Calculated properties

Within r²SCAN, Ca5Ba3 in Cmmm, #65 is found to have a barium 5p occupation number per atom of 6.0 and an occupied Ba 5p band centre relative to EF of -14.48 eV.
Within r²SCAN, Ni9CoSb2 in P4/mmm, #123 is found to have a cobalt 3d occupation number per atom of 7.7, an occupied Co 3d band centre relative to EF of -2.96 eV, a nickel 3d occupation number per atom of 8.9, an occupied Ni 3d band centre relative to EF of -2.19 eV, an antimony 5s occupation number per atom of 1.6 and an occupied Sb 5s band centre relative to EF of -11.12 eV.
In2Rh4MgY in P4/mmm, #123 was studied in r²SCAN, where its yttrium 4d occupation number per atom equals 2.1, its occupied Y 4d band centre relative to EF equals -2.81 eV, its rhodium 4d occupation number per atom equals 8.5, its occupied Rh 4d band centre relative to EF equals -2.11 eV, its indium 5s occupation number per atom equals 1.1 and its occupied In 5s band centre relative to EF equals -6.30 eV.
Within r²SCAN, GaLa4C in Cmc2_1, #36 is found to have a gallium 4p occupation number per atom of 2.2, an occupied Ga 4p band centre relative to EF of -1.31 eV, a carbon 2p occupation number per atom of 3.0 and an occupied C 2p band centre relative to EF of -2.17 eV.
Bi5Rh5Nb4 in I-4, #82 was studied in r²SCAN, where its niobium 4d occupation number per atom equals 4.1, its DOS-weighted average of E − E_VBM over occupied Nb 4d states equals -2.15 eV, its rhodium 4d occupation number per atom equals 8.3, its DOS-weighted average of E − E_VBM over occupied Rh 4d states equals -2.81 eV, its bismuth 6s occupation number per atom equals 1.6 and its DOS-weighted average of E − E_VBM over occupied Bi 6s states equals -11.25 eV.
Within r2SCAN+rVV10, ScBa3Sb3 in P2_1/c, #14 is found to have a barium 5p occupation number per atom of 6.0, a DOS-weighted average of E − E_VBM over occupied Ba 5p states of -13.26 eV, a scandium 3d occupation number per atom of 1.8, a DOS-weighted average of E − E_VBM over occupied Sc 3d states of -1.01 eV, an antimony 5s occupation number per atom of 1.7 and a DOS-weighted average of E − E_VBM over occupied Sb 5s states of -7.82 eV.
Sn3PdIr2La3 in P-62m, #189 was studied in r²SCAN, where its lanthanum 5d occupation number per atom equals 2.2, its occupied La 5d band centre relative to EF equals -2.54 eV, its lanthanum 4f occupation number per atom equals 0.2, its occupied La 4f band centre relative to EF equals -1.69 eV, its iridium 5d occupation number per atom equals 8.1 and its occupied Ir 5d band centre relative to EF equals -2.23 eV.
Within r²SCAN, Al4Ag3MgCa2 in P-4m2, #115 is found to have a silver 4d occupation number per atom of 9.8, an occupied Ag 4d band centre relative to EF of -5.53 eV, an aluminum 3p occupation number per atom of 2.8 and an occupied Al 3p band centre relative to EF of -2.34 eV.